First-principles data

r2SCAN predicts that Ti₄C₃O (space group R3̄m) has an EPC constant λ of 0.61, a proportion of the total e-ph coupling strength λ carried by the three lowest-lying branches of 29 %, a T_c of 6.6 K, an anisotropic superconducting transition temperature of 10 K, a Tc (McMillan) of 7.3 K and a T_c^AD of 7.5 K.
PBEsol gives a neutral S interstitial in Hg3ZnS4 (space group P-43m) (32-atom cell, from the pure elements) a formation energy E_f of 1.44 eV.
HSE06 predicts that Sb on Si's site next to Sb on Si's site in diamond cubic Si (space group Fd-3m) has a pairing energy (isolated defects minus complex) for Fermi level at the valence band maximum of -0.56 eV, a pairing energy (isolated defects minus complex) for Fermi level in the middle of the gap of -0.56 eV, a pairing energy (isolated defects minus complex) for Fermi level at the conduction band minimum of -0.24 eV and a pairing energy (isolated defects minus complex) for neutral defects of -0.24 eV.
r2SCAN+rVV10 predicts that Sc2MnFeIr2Al2 (space group P-4m2) (remark: doubtful) has an orbital contribution to the magnetic moment of the most magnetic element of 0.026 μB.
r2SCAN+rVV10 gives Sc2SeSBr2 (space group Pmm2) an E_exf of 14.2 meV/Å², an E_exf of 47 meV per atom, a vacuum level difference between the two sides of the monolayer of 0.20 eV and a layer thickness z_max − z_min from atomic coordinates of 5.81 Å.
r2SCAN+rVV10 gives BaLaAuSe₃ (space group P2₁/m) a magnitude of C_Q(La) of 13.8 MHz and a highest NQR transition frequency for La of 2.71 MHz.
r2SCAN gives Sc₁₃Ag₂ (space group P1̄) a Sc 3d projected DOS at the Fermi level (states/eV per Sc atom) of 1.03 and an Ag 4d projected DOS at the Fermi level (states/eV per Ag atom) of 0.069.
r2SCAN predicts that Ba₅Sr₄Ca₃ (space group P1̄) has a ρλ along the worst axis of 80.8 ×10⁻¹⁶ Ω m² and a spin polarization of the current of 8 %.
r2SCAN+rVV10 predicts that C₃₁H₁₆BF₁₃N₂ (space group P1) has an E_hull of 312 meV per atom, a cohesive energy of 5.34 eV atom⁻¹ and a crystal density of 1.73 g/cm³.
r2SCAN+rVV10 gives SrGe₃S₄ (space group Pm) a total magnetic moment per atom of 0.00 Bohr magnetons per atom.
r2SCAN gives LiBiF₆ (space group R3̄) an E_hull of 0.0 meV per atom, a cohesive energy of 3.50 eV atom⁻¹, a crystal density of 5.18 g/cm³ and a formation energy E_f calculated with spin–orbit coupling (SOC) of -2.290 eV atom⁻¹.
r2SCAN predicts that BaY(BO₃)₂ (space group R3̄) has an ε_2^inter(0.5 eV) of 0.03, an ε_2^inter(0.75 eV) of 0.74, an ε_2^inter(1 eV) of 3.8, an ε_2^inter(1.25 eV) of 3.1, an ε_2^inter(1.5 eV) of 1.7 and an ε_2^inter(2 eV) of 0.47.
r2SCAN gives Pd₄AuGa (space group Cmmm) a B_0 of 168 GPa.
derived from G0W0 from HSE06 predicts that ZnTe (space group P4₂/mnm) has a ΔE_g (G₀W₀ − HSE06) of 0.48 eV.
revPBE+D3 gives rhombohedral CsGeCl₃ a heat of formation of -1.51 eV atom⁻¹.
r2SCAN+rVV10 predicts that KAgThS₃ (space group Cmcm) has a per-atom electron population of the occupied K(3p) states of 6.0, a band center ε_3p − E_VBM of occupied K states of -12.95 eV, a per-atom electron population of the occupied Ag(4d) states of 9.8, a band center ε_4d − E_VBM of occupied Ag states of -3.41 eV, a per-atom electron population of the occupied Th(6d) states of 2.3 and a per-atom electron population of the occupied Th(5f) states of 0.7.